monoclinic CaGa2SiO6 (space group #14); DFT-r2SCAN; maximum eigenvalue of the hole effective-mass tensor 7.35 m₀; splitting between the top two valence bands at the VBM 0.18 eV; smallest splitting between the lowest and next conduction bands near the conduction band minimum 1.98 eV; smallest energy separation to the next band among states near the valence band maximum 0.00 eV; magnitude of the exchange splitting of the conduction band edge 0.00 eV; absolute VBM offset between spin channels 0.00 eV
beryllium-doped GaAs with a dopant concentration of 10^19.08 cm⁻³, annealed at 475 °C after growth at 800 °C, an anion share of 0.37 and a hydrogen partial pressure of 10^−1 bar; HSE (33% exact exchange) with charged-cell correction; acceptor ionization energy 0.0205 eV
CuGaSe2 grown at 950 °C (anion share 1, Cu share 0.7) with Mg at a doping level of 10^18.5 cm⁻³; VASP (PBEsol with hybrid band edges); log10 of the free hole concentration p in cm⁻³ 18.46
hexagonal CsLiTe (space group #194); DFT-HSE06; atomic volume 37.7 Å3/atom
CdGaS2Cl (space group P3m1); vdW-DF-cx; exfoliation energy (E_exf) 19.2 meV Å⁻²; monolayer electron affinity 5.17 eV
rock-salt MgSe, [110], [001] shear strain component = +5.4%; PBEsol on HSE06 bands + spin-orbit coupling; isotropic average of the electron mobility at T = 300 K 143.5 cm²/Vs; isotropically averaged hole mobility (T = 300 K) 48.13 cm²/Vs
tetragonal YFe4Co4Ni4 (space group #139), double counting: fixed, kelvin: 600; PBEsol+DMFT at 600 K with a fixed double counting; magnetic-ion share of the DMFT DOS at the gap edge where that share is smaller (0 if gapless or if a wide band sets the gap) 0.0 %
monoclinic Co(SO4)F (space group #15); r²SCAN+U; maximum atomic magnetic moment μ_max 3.07 μB; Js 0.00 T; magnetic energy difference ΔE = E_other − EFM (lowest-energy other order) -60.2 meV per magnetic atom
wurtzite LiI; DFT-PBEsol; bulk modulus K 16 GPa; vs experiment: LiI (rocksalt, Fm-3m): bulk modulus = 17.27 GPa (298 K, isothermal, from compiled elastic constants)
tetragonal CrNi4Cu2Sb (space group #139); DFT-PBE; ρ_calc 8.78 g/cc; E_compound − E_competing phases 117 meV per atom; cohesive energy per atom 4.07 eV atom⁻¹; DOS at the Fermi level 0.80 per eV per atom
monoclinic Mn2CrO4 (space group #15); r²SCAN+U (remark: the magnetic order is undecided); maximum atomic magnetic moment μ_max 4.00 μB; Js 0.30 T; magnetic energy difference ΔE = E_other − EFM (lowest-energy other order) -22 meV per magnetic atom; vs experiment: Mn2CrO4 (spinel): saturation moment per atom = 0.154 μB
orthorhombic BaLaCuTeSe2 (space group #63); DFT-HSE06; formation energy from the elements -1.74 eV atom⁻¹
hexagonal TaC2 (space group #191), in the TaB2 lattice; DFT (LDA); ρ0λ within the basal plane 4.204 10⁻¹⁶ Ω m²; c-axis resistivity scaling figure of merit (ρ0λ) 4.586 10⁻¹⁶ Ω m²
high-temperature Tl3PbBr5; r²SCAN+rVV10; ρ_calc 7.00 g/cc; E_compound − E_competing phases 7 meV per atom; cohesive energy per atom 2.95 eV atom⁻¹; vs experiment: Tl3PbBr5 (orthorhombic, P212121): density = 6.8 g/cm³
rhombohedral BiSbTe2Se (space group #160), 2D form, 1-layer-thick film; r²SCAN+D3(BJ) (remark: doubtful: it includes the strain energy of another functional's geometry); cleavage energy Ecl 0.32 J/m2
L12 ScAl3 (space group Pm-3m), -3% biaxial strain in the (110) plane; DFT-PBEsol; bulk resistivity at room temperature 5.9 micro-ohm cm